a learned potential predicts that amorphous 78.8SiO2–15.2Sc2O3–6.1Ta2O5 (mol%) has a mass density of 3.083 g/cc, a number density of 69.229 atoms/nm³ and a coordination number averaged over all cations of 4.504. DFT (r2SCAN) gives Sc6MoBi2 (P-62m) a density of states at the Fermi energy of 0.37 per eV per atom. hybrid DFT (HSE06) predicts that CsMn2PuBr8 (R-3) has a calculated direct band gap of 3.17 eV. DFT (PBEsol) gives Ti3InAl2 (P4/mmm) a volume of 16.6 A^3/atom. r2SCANh predicts that Rh2Si (Pnma) has a volume of 13.0 A^3/atom. r2SCAN+rVV10 predicts that CsAgIn2Br8 (P-3) has a m_e* of 0.38 mₑ. hybrid DFT (HSE06) gives CaLaFeO4 (I4mm) a calculated E_gap of 3.66 eV. DFT (r2SCAN) predicts that Cu3TaTeSe3 (R3m) has a largest electro-optic tensor element r_ij of 1.39 pm/V, a largest product of the cubed refractive index and the Pockels coefficient of 26.7 pm/V and a largest electro-optic n³r normalised to the permittivity along the field of 3.61 pm/V. PET-OMat-S (machine-learned potential) predicts that Cu2AuIn (P4/mmm) has a softest optical mode frequency at q = 0 (negative if unstable) of 59.70 1/cm. DFT (r2SCAN) gives CaRhGeSi2 (I4mm) a volume of 17.8 A^3/atom. SevenNet-0 (machine-learned potential) predicts that Ba3Ca4O7 (Immm) (remark: without LO-TO splitting) has a highest Γ-point phonon frequency of 450 1/cm. DFT (r2SCAN) gives wurtz-stannite Li2CdGeS4 (remark: without LO-TO splitting) a highest Γ-point phonon frequency of 415 1/cm. rVV10 gives AuC2N3 (Cmcm) (+2.4% biaxial strain in the (001) plane) a calculated E_gap of 2.28 eV. DFT (r2SCAN) gives dilead trioxide (Pb2O3) (R-3c) an O-site V_zz of 10.3 ×10²¹ V/m², an EFG asymmetry parameter η at the O site of 0.31, an O quadrupolar coupling magnitude of 6.36 MHz and a frequency of the uppermost O NQR line of 1.87 MHz. DFT (r2SCAN) gives Ba5Sr4Ca4 (Cm) a ρ of 2.73 g/cc. DFT (r2SCAN) predicts that RbSbBrF3 (P-1) has a Sb quadrupolar coupling magnitude of 405 MHz, a frequency of the uppermost Sb NQR line of 120 MHz, a Br-site V_zz of -10.0 ×10²¹ V/m², an EFG asymmetry parameter η at the Br site of 0.32, a Br quadrupolar coupling magnitude of 74.9 MHz and a frequency of the uppermost Br NQR line of 38.1 MHz. DFT (r2SCAN) gives Sr2(SO3)(SO4) (Cm) an average on-site IFC (Sr) of 111 N/m, an average on-site IFC (S) of 999 N/m and an average on-site IFC (O) of 323 N/m. HSE06 + SOC gives conduction-band electrons in Na2PdC2 (P-3m1) a thermoelectric power at 600 K and a carrier density of 1e+18 cm⁻³ of -523 μV/K, a thermoelectric power at 600 K and a carrier density of 1e+19 cm⁻³ of -327 μV/K, a thermoelectric power at 600 K and a carrier density of 1e+20 cm⁻³ of -148 μV/K and a thermoelectric power at 600 K and a carrier density of 1e+21 cm⁻³ of -42 μV/K. r2SCAN+rVV10 predicts that Y5Sb4S (I4/m) has a lightness in the CIE L*a*b* color space of 67, a CIE 1976 a* coordinate of -1, a b* of 0.00 and a chroma (C*_ab) of 1. DFT (r2SCAN) predicts that Hf3CuZn2 (P4/mmm) has a softest optical mode frequency at q = 0 (negative if unstable) of 75.94 1/cm. DFT (r2SCAN) gives NdCrAsO (P4/nmm) a λ at the reflectance dip of 560 nm and a dip reflectance of 23 %. r2SCAN+rVV10 predicts that a randomly mixed alloy of Nb0.5Mo0.5Se2 (P63/mmc) has a volume of 21.5 A^3/atom. DFT (r2SCAN) gives CuIn3Sb2Te2 (P-4m2) (-2% uniaxial strain along [100]) a softest optical mode frequency at q = 0 (negative if unstable) of 35.44 1/cm. r2SCAN + SOC predicts that FeCo3 (Imma) has a total spin magnetisation (μ₀M_spin) of 2.24 T.